When a neutral vacancy on the O sublattice (VO) in gallium iridium oxide (GaIrO4) [I41md, no. 109] (in the oxygen-rich limit) is calculated with DFT (r2SCAN), the formation energy E_f is 2.55 eV. We ran rVV10 on a neutral native Mo interstitial (Mo_i) in WMo3S6Te2 [P-6m2, no. 187] (36-atom supercell, referenced to the pure elements) (remark: doubtful: the cells may differ in a second way, such as a distortion that only some of them made, so their differences needn't come from the stated change) and found that its formation energy E_f is 2.83 eV. When a neutral vacancy on the Ni sublattice (VNi) in layered perovskite Rb2NiF4 (28-atom supercell, referenced to the pure elements) is calculated with DFT-PBEsol (remark: doubtful), the formation energy E_f is 1.77 eV. We ran DFT-PBEsol on a neutral Al vacancy in Sc4AgCu2Al [R-3m] (32-atom cell, from the pure elements) and found that its formation energy E_f is 1.68 eV. We ran rev-vdW-DF2 on a neutral Ca vacancy in Ca2Rh3As [R-3m] (24-atom cell, from the pure elements) (remark: doubtful: it includes the strain energy of another functional's geometry) and found that its formation energy E_f is 2.43 eV. We ran DFT (r2SCAN) on a neutral native Sn interstitial (Sn_i) in MgZr6Sn intermetallic [P-6m2, no. 187] (24-atom supercell, referenced to the pure elements) and found that its formation energy E_f is 2.58 eV. We ran OFR2 on a neutral vacancy on the Ca sublattice (VCa) (6-fold site) in calcium zinc arsenide (Ca2Zn2As3) [P-1, no. 2] (28-atom supercell, referenced to the pure elements) (remark: doubtful: it includes the strain energy of another functional's geometry) and found that its formation energy E_f is 3.70 eV. When a neutral Te-on-Mo antisite (Te_Mo) (site 2 of 2) in tungsten molybdenum vanadium telluride (WMo2VTe8) [P1, no. 1] (24-atom supercell, referenced to the pure elements) is calculated with r2SCAN+rVV10 (remark: doubtful), the formation energy E_f is 2.58 eV. We ran r2SCAN+rVV10 on a neutral vacancy on the Mo sublattice (VMo) in ordered W0.75Mo0.25S2 [P-6m2, no. 187] (in the molybdenum-rich limit) and found that its formation energy E_f is 7.37 eV. We ran DFT (r2SCAN) on a neutral vacancy on the Ge sublattice (VGe) in ordered Ge0.25Si0.75 [P-4m2, no. 115] (in the germanium-rich limit) and found that its formation energy E_f is 3.99 eV. When a neutral native C interstitial (C_i) in hafnium titanium carbide (Hf5Ti2C7) [P-1, no. 2] (42-atom supercell, referenced to the pure elements) is calculated with hybrid DFT (HSE06) (remark: doubtful: it includes the strain energy of another functional's geometry), the formation energy E_f is 2.43 eV. We ran TM on a neutral vacancy on the Sb sublattice (VSb) (next to 2 Al and 2 Ga) in ordered Ga0.25Al0.75Sb [Amm2, no. 38] (32-atom supercell, referenced to the pure elements) (remark: doubtful: it includes the strain energy of another functional's geometry) and found that its formation energy E_f is 3.35 eV.